* rocksalt SiC [No. 225]: GFN1-xTB (tight binding) energy relative to the zinc blende structure 842.2 meV/atom
* rocksalt BP: SevenNet-l3i5 (machine-learned potential) energy relative to the zinc blende structure 1192 meV/atom